Q: What does r²SCAN+rVV10 give for monoclinic Ta2O5(100) on hexagonal WS2(0001)?
A: The W_sep is 0.383 J/m², the shortest nearest-neighbour distance across the interface is 2.96 Å and the interface dipole potential step ΔV is 0.127 eV.

Task: estimate the MACE-MPA-0 (machine-learned potential) result for CuHfGeSi (P4/nmm).
Answer: lowest zone-center optical phonon frequency (negative if imaginary) 83.43 cm⁻¹

Q: What does Boltzmann equation in r²SCAN+rVV10 give for Au2TeS (Cm)?
A: The r2SCAN BTE coherent share of κ_lat at 300 K is 0.41 % and the ⟨Γ/ω⟩ (phonon BTE, r2SCAN, 300 K) is 0.87 %.

Q: What does r²SCAN+U give for Ta2FeO6 (Pbcn)?
A: The Fe-site Vzz is 17.3 ×10²¹ V/m², the EFG asymmetry (Fe) is 0.28, the Ta-site Vzz is 16.2 ×10²¹ V/m², the EFG asymmetry (Ta) is 0.41, the abs(CQ) for Ta is 1245 MHz and the maximum tantalum nuclear quadrupole resonance (NQR) frequency is 262 MHz.

Q: What does r²SCAN+rVV10 give for Y4SbTe2S (P2/m)?
A: The reflectance trough wavelength is 450 nm and the reflectivity at the bottom of the spectral dip is 26 %.

Q: What does r²SCAN+U give for Cr2CuO6 (P-1)?
A: The first-neighbor distance r(Cr–O) is 1.61 Å and the first-neighbor distance r(Cu–O) is 1.92 Å.

Q: What does HSE06 give for Al4Si12C15 (I-43m)?
A: The calculated smallest direct gap is 0.83 eV, the ρ is 3.00 g/cm³ and the ΔE vs. competing phases is 124 meV/atom.

Q: What does MS0 give for RhPt3 (Pm-3m) (at 2 GPa) (remark: doubtful)?
A: The mean Fermi speed is 3.419 10⁵ m/s.

Q: What does r2SCAN give for AlNi2Sc8 (C2/m)?
A: The Drude plasma energy ħΩ_p is 1.74 eV, the root-mean-square Fermi velocity is 1.71 ×10⁵ m/s, the figure of merit ρ0λ is 29.9 ×10⁻¹⁶ Ω m², the ħω_p,min is 1.03 eV, the ħω_p (max) is 2.60 eV and the ρλ along the most favorable axis is 14.5 ×10⁻¹⁶ Ω m².

Task: estimate the r2SCAN result for MoYB3 (P2_1/m).
Answer: reflectance at 450 nm 43 %, reflectance at 550 nm 49 %, reflectance at 633 nm 49 % and reflectance at 650 nm 49 %

Q: What does HSE06 give for C32H30N10O4S2 (P-1)?
A: The calculated smallest direct gap is 3.01 eV and the calculated band gap including spin-orbit coupling is 2.99 eV.

Task: estimate the r²SCAN+rVV10 result for SbSBr (Pnma) (at 300 K).
Answer: a-axis phonon thermal conductivity κph 0.53 W/m-K, lattice thermal conductivity along the b axis 2.8 W/m-K and κph ∥ c 0.65 W/m-K

Task: estimate the r2SCAN result for Pt4Y3Ca (Pm) (remark: metallic, and in good metals electrons carry most of the heat).
Answer: B/G 2.82, longitudinal speed of sound 3.79 km s⁻¹, vt 1.86 km s⁻¹, mean sound velocity vm 2.09 km s⁻¹, ΘD 221 K and minimum lattice thermal conductivity 0.53 W/m-K

Task: estimate the r²SCAN+rVV10 result for Pm-3m MgAg(110) on Fm-3m Ag(110).
Answer: W_sep 2.01 J/m², shortest nearest-neighbour distance across the interface 2.67 Å and contact potential difference Φ(MgAg) − Φ(Ag) -0.14 eV

Task: estimate the r²SCAN+rVV10 result for GeSiSe3 (P-31m).
Answer: ΔEf -0.31 eV/atom

Q: What does r²SCAN shifted to the HSE06 gap give for CsMoHP2O9 (P21/c)?
A: The absorption threshold for vertical transitions at α = 1 μm⁻¹ is 4.89 eV, the calculated E_onset − Eg is 0.10 eV, the absorption threshold for vertical transitions at α = 10 μm⁻¹ is 5.27 eV, the optical absorption coefficient for vertical transitions at a wavelength of 589 nm is 0.00 per μm and the ideal solar conversion efficiency of a 0.5 micron thick PV cell without phonon-assisted absorption is 0.0 %.

Task: estimate the r²SCAN+U result for MnZr(AsO4)2 (I-4m2) (at 300 K).
Answer: κL ∥ a (within one 100 nm grain) 4.7 W/m-K, b-axis κph within one 100 nm crystallite 4.7 W/m-K and intragrain lattice thermal conductivity along c for a grain size of 100 nm 5.8 W/m-K

Q: What does r²SCAN+rVV10 give for the (001) surface of Tl3S2 (P2_1)?
A: The surface energy σ is 0.20 J/m².

Task: estimate the r²SCAN+rVV10 result for InGaF4 (C2/c).
Answer: monolayer thickness excluding van der Waals radii 3.04 Å, bulk interlayer spacing 5.90 Å and shortest interatomic distance between layers 3.47 Å

Q: What does r²SCAN with HSE06 band edges give for a calcium vacancy defect in CaAs2O6 (P-31m) (in the growth that favours it most)?
A: The formation energy ΔEf with the Fermi level at the center of the bandgap is 2.10 eV.

Q: What does r2SCAN give for Ga2Be3Nb3 (Cmcm)?
A: The Drude plasma energy ħΩ_p is 2.97 eV, the root-mean-square Fermi velocity is 3.99 ×10⁵ m/s, the figure of merit ρ0λ is 24.3 ×10⁻¹⁶ Ω m², the ħω_p,min is 2.69 eV, the ħω_p (max) is 3.11 eV and the ρλ along the most favorable axis is 20.8 ×10⁻¹⁶ Ω m².

Task: estimate the HSE06 result for Al2Ag2TeS3 (C2).
Answer: electronic dielectric constant 5.61, refr. index 2.37, n_max − n_min 0.082, electronic zero-frequency reflectivity R(0) 0.165 and electronic polarisability 27.0 Å³ per formula unit

Task: estimate the r²SCAN+rVV10 result for the HfNBr homobilayer (remark: this method failed a lab check: normal stiffness).
Answer: normal stiffness Kn 52.1 GPa/nm

Task: estimate the r²SCAN+rVV10 result for Bi2La2TeSe (P4mm).
Answer: electronic density of states at the Fermi level N(EF) 0.10 per eV per atom